Calculated properties

| Formula | Space group | Theory | Result |
|---|---|---|---|
| K3TlBr4 | I4/mmm | r²SCAN+rVV10 | C11 46.8 GPa; C12 4.7 GPa; C13 4.8 GPa; C33 46.7 GPa; C44 4.1 GPa; C66 4.2 GPa |
| MgHg2CdTe4 | No. 121 | r²SCAN+rVV10 and r²SCAN | C11 52.2 GPa; C12 37.2 GPa; C13 36.7 GPa; C33 51.2 GPa; C44 18.9 GPa; C66 19.2 GPa |
| La5AlS4 | No. 87 | r²SCAN+rVV10 | C11 157 GPa; C12 40.2 GPa; C13 22.3 GPa; C33 173 GPa; C44 24.5 GPa; C66 43.1 GPa |
| Zr2RuPdBi2 | No. 122 | r2SCAN | C11 195 GPa; C12 90.3 GPa; C13 90.7 GPa; C33 200 GPa; C44 52.4 GPa; C66 49.5 GPa |
| LaNiRu | Imma | r2SCAN | C11 202 GPa; C12 115 GPa; C13 123 GPa; C22 143 GPa; C23 102 GPa; C33 154 GPa |
| Ca2NiGe3 | No. 25 | r2SCAN | C11 128 GPa; C12 27.1 GPa; C13 75.7 GPa; C22 93.9 GPa; C23 15.4 GPa; C33 161 GPa |
| Cu2SiSe3 | No. 44 | r2SCAN | C11 107 GPa; C12 38.7 GPa; C13 63.2 GPa; C22 126 GPa; C23 55.7 GPa; C33 97.7 GPa |
| Ba2LaInSe5 | Cmc21 | r²SCAN+rVV10 | C44 18.5 GPa; C55 33.1 GPa; C66 23.7 GPa |